Computed values

At the r²SCAN+U level, MnO2 [P42/m] (at 300 K) shows a lattice thermal conductivity within one 100 nm grain (a) of 7.3 W/(m K), a lattice thermal conductivity within one 100 nm grain (b) of 7.3 W/(m K) and a lattice thermal conductivity within one 100 nm grain (c) of 48 W/(m K). At the r²SCAN+SOC level, C$_{15}$H$_{16}$N$_{2}$ [P$\bar{1}$] shows a valence spin splitting of 0.00 meV, a valence spin splitting coefficient α of 0.00 eV Å, a conduction spin splitting of 0.00 meV and a conduction spin splitting coefficient α of 0.00 eV Å. According to r²SCAN+SOC, n-type carriers in CuGa$_{2}$AsSe$_{2}$ [I$\bar{4}$m2] (remark: The undoped crystal's own electrons and holes change the coefficient by 10 μV/K or more up to 10¹⁸ per cm³ at 600 K and up to 10¹⁹ at 900 K, and the second set's often at heavier doping and lower temperature too. Those values hang on the gap, and on giving electrons and holes the same relaxation time. r2SCAN usually makes a gap too narrow. HSE06 gives these bands a gap of 0.82 eV) has a Seebeck coefficient at 300 K (doping 1e+18 per cm³) of -137 μV/K and a Seebeck coefficient at 300 K (doping 1e+19 per cm³) of -52 μV/K. According to r2SCAN meta-GGA, CaAu$_{3}$Si$_{2}$ [C2/m] has a colour CIELAB (L*) of 78, a colour CIELAB (a*) of 1, a colour CIELAB (b*) of 5 and a colour CIELAB (C*) of 5.